{"compound": "F-43m ZnS(110)/R-3m KTbS2(10-14) interface, fit 2", "method": "r2SCAN+rVV10", "work of separation [J/m²]": 0.421, "shortest distance across [Å]": 2.35, "interface dipole [eV]": 0.965}
{"compound": "Y2Ga7", "space_group": "C2/m", "method": "r2SCAN meta-GGA", "formation energy [eV per atom]": -0.43}
{"compound": "Ca2LaAgS4", "space_group": "#10", "method": "r2SCAN shifted to the HSE06 gap", "computed onset above band gap [eV]": 1.14, "onset of direct absorption at 10 per μm [eV]": 3.75, "direct absorption at 589 nm [per μm]": 0.00, "efficiency of an ideal solar cell 0.5 μm thick by direct absorption [%]": 2.6}
{"compound": "In2AlGaTe4", "space_group": "#121", "method": "PET-MAD-S 1.6 (machine-learned potential)", "formation energy [eV per atom]": -0.43}
{"compound": "I-42d CuAlTe2(110)/F-43m CdS(110)", "method": "r2SCAN+rVV10 with HSE06 band edges", "remark": "this method missed its lab check", "conduction offset (film less substrate) [eV]": 1.48}
{"compound": "TaO2", "space_group": "#14", "method": "r2SCAN meta-GGA", "electron density of states mass [m_e]": 0.74, "effective density of conduction states at 300 K [per cm³]": 1.6e+19, "distance to the next conduction band [eV]": 0.00, "hole mass [m_e]": 1.8, "hole density of states mass [m_e]": 1.9, "effective density of valence states at 300 K [per cm³]": 6.7e+19}
{"compound": "MgLaLuO4", "space_group": "#39", "system": "at a pressure of 6 GPa", "method": "r2SCAN meta-GGA", "volume [Å³ per atom]": 12.3}
{"compound": "BaPt(PO4)2 (110)", "space_group": "#12", "system": "outermost layer O, subsurface P, O and 2 O, from the bulk band edges", "method": "r2SCAN meta-GGA", "surface electron affinity [eV]": 6.56}
{"compound": "Li6Hf2Zr5TiNi8In6Pb2", "space_group": "#8", "system": "temperature: 300", "method": "r2SCAN meta-GGA", "lattice thermal conductivity in its best direction at 300 K by the Boltzmann equation in r2SCAN [W/(m K)]": 5.07, "mean lattice thermal conductivity with one isotope of each element at 300 K by the Boltzmann equation in r2SCAN [W/(m K)]": 4.23, "share of the heat-carrying phonons' scattering that is by four-phonon collisions at 300 K by the Boltzmann equation in r2SCAN [%]": 3.0, "free path beyond which half of the heat is carried at 300 K by the Boltzmann equation in r2SCAN [nm]": 81.6, "lattice thermal conductivity along a at 300 K by the Boltzmann equation in r2SCAN [W/(m K)]": 3.92, "lattice thermal conductivity along b at 300 K by the Boltzmann equation in r2SCAN [W/(m K)]": 5.07}
{"compound": "Mn2Pd5Al", "space_group": "#55", "method": "r2SCAN meta-GGA", "nearest neighbours (Pd–Al) [Å]": 2.55, "nearest neighbours (Mn–Pd) [Å]": 2.66}
{"compound": "KTlGe", "space_group": "#187", "method": "MACE-MPA-0 (machine-learned potential)", "remark": "without LO-TO splitting", "highest zone-center phonon [cm⁻¹]": 137}
{"compound": "LuScO3", "space_group": "#62", "method": "r2SCAN meta-GGA", "field gradient Vzz (Lu) [×10²¹ V/m²]": -23.5, "field gradient's asymmetry (Lu)": 0.85, "quadrupole coupling size (Lu) [MHz]": 1981, "highest NQR line (Lu) [MHz]": 391, "field gradient Vzz (Sc) [×10²¹ V/m²]": 2.31, "field gradient's asymmetry (Sc)": 0.69}
{"compound": "Sr3Lu4O9", "space_group": "#146", "system": "Va_Lu[0] (site 4 of 4), relative to the pure elements, supercell of 32 atoms", "method": "DFT (PBEsol)", "formation energy [eV]": 12.03}
{"compound": "Cs3CaGe2Cl9", "space_group": "#164", "method": "r2SCAN+rVV10", "electron mass (in the ab plane) [m_e]": 0.59, "electron mass (along c) [m_e]": 1.1}
{"compound": "Sr3Al3Si2SbO14", "space_group": "#150", "method": "HSE06+BSE", "binding energy of the lowest direct exciton [eV]": 1.286, "energy of the lowest bright exciton [eV]": 4.767, "refractive index at 589 nm with excitons": 1.755}
{"compound": "Co2NiGe", "space_group": "#123", "method": "HSEsol", "density of states within about 0.2 eV of the Fermi level [states/eV per atom]": 0.323, "spin polarisation near the Fermi level [%]": -24.49, "largest spin moment on one atom [μB]": 2.190}
{"compound": "Y3Mg3PdAg2", "space_group": "#189", "method": "r2SCAN meta-GGA", "mean Bader charge (Y) [e]": 1.57, "mean Bader charge (Mg) [e]": 1.28, "mean Bader charge (Pd) [e]": -3.44, "mean Bader charge (Ag) [e]": -2.56}
{"compound": "Mo2Co3Ga", "space_group": "P63/mmc", "method": "r2SCAN meta-GGA", "mean Bader charge (Mo) [e]": 0.43, "mean Bader charge (Co) [e]": -0.25, "mean Bader charge (Ga) [e]": -0.13}
{"compound": "Y4N2Te2Se", "space_group": "C2/m", "method": "r2SCAN meta-GGA", "hole mass (along b) [m_e]": 0.15, "hole mass (along c) [m_e]": 1.0, "hole mass (normal to the bc plane) [m_e]": 1.8}
{"compound": "Nb(110)/orthorhombic perovskite-type NaTaO3(120) stack", "method": "r2SCAN+rVV10", "remark": "this method failed a lab check: a work of adhesion's change between two substrates", "work of separation [J/m²]": 1.79, "work of adhesion (at most twice the metal's surface energy) [J/m²]": 1.79, "contact angle [degrees]": 106}
{"compound": "F-43m ZnSe(100) on I-42d ZnSiAs2(100), fit 3", "method": "r2SCAN+rVV10 with HSE06 band edges", "remark": "not checked against measurements", "valence offset (film less substrate) [eV]": -0.53, "conduction offset (film less substrate) [eV]": 0.11}
{"compound": "Rb2SrP2O7", "space_group": "#15", "system": "hole carriers", "method": "r2SCAN + spin-orbit coupling", "remark": "The holes are so heavy that they may hop rather than move in bands, which the calculation assumes", "Seebeck coefficient at 600 K (doping 1e+18 per cm³) [μV/K]": 794, "Seebeck coefficient at 600 K (doping 1e+19 per cm³) [μV/K]": 595, "Seebeck coefficient at 600 K (doping 1e+20 per cm³) [μV/K]": 397, "Seebeck coefficient at 600 K (doping 1e+21 per cm³) [μV/K]": 204}
{"compound": "amorphous Si50Y29La21 oxide", "method": "r2SCAN+rVV10", "remark": "a learned potential made the glass", "Cahill-Pohl minimum thermal conductivity at 300 K [W/(m K)]": 0.95, "Cahill-Pohl minimum thermal conductivity at high temperature [W/(m K)]": 1.1, "longitudinal speed of sound [km/s]": 5.34, "transverse speed of sound [km/s]": 2.83}
{"compound": "Hf2TiNi4Sb4", "space_group": "I-42m", "method": "r2SCAN meta-GGA", "hole mass (in the ab plane) [m_e]": 0.43}
{"compound": "Sc2AlN", "space_group": "#15", "method": "Boltzmann equation in r2SCAN", "share of the lattice thermal conductivity that is tunnelling between modes at 300 K by the Boltzmann equation in r2SCAN [%]": 6.00, "mean width of the phonons, as a share of their frequency, in r2SCAN at 300 K [%]": 1.3}
{"compound": "Y6As2TeS3", "space_group": "#12", "method": "r2SCAN meta-GGA", "band centre from the Fermi level (filled shells, Te 5s) [eV]": -12.85, "electrons per atom (filled shells, Te 5p)": 4.5, "band centre from the Fermi level (filled shells, Te 5p) [eV]": -4.40, "electrons per atom (filled shells, S 3p)": 4.7, "band centre from the Fermi level (filled shells, S 3p) [eV]": -5.45}
{"compound": "C12H20N2O", "space_group": "#4", "method": "r2SCAN+rVV10", "electron effective mass [electron masses]": 7.70}
{"compound": "CaFe3CuAl8", "space_group": "#139", "system": "substitutionally disordered alloy", "method": "r2SCAN meta-GGA", "formation energy [eV per atom]": -0.29}
{"compound": "ZnO", "space_group": "P3m1", "system": "+2.4% uniaxial strain along [11-20]", "method": "DD-RSH-CAM", "computed smallest direct gap [eV]": 3.186, "median energy of the optical transitions [eV]": 11.26, "observed": "unstrained ZnO (P63mc): band gap = 3.2 eV (bulk)"}
{"compound": "Sc6Al2O", "space_group": "#225", "system": "N_O, 1 in every 4 substituted", "method": "r2SCAN meta-GGA", "lattice constant a [Å]": 8.839, "mean distance from the doped site to its 6 nearest neighbours [Å]": 2.174, "change in volume per atom [%]": 0.343}
{"compound": "Hf5MnCo4", "space_group": "P4/mmm", "method": "r2SCAN + spin-orbit coupling", "magnetic anisotropy constant [MJ/m³]": 1.21, "magnetic anisotropy energy [meV per magnetic atom]": 0.30, "magnetic anisotropy field [T]": 13, "magnetic hardness parameter": 5.09, "bound on the energy product [kJ/m³]": 12, "spin magnetisation [T]": 0.24}
{"compound": "Zn2InPN4", "space_group": "#31", "method": "r2SCAN+D4", "remark": "doubtful", "hole mass (harmonic mean over directions) [m_e]": 0.988}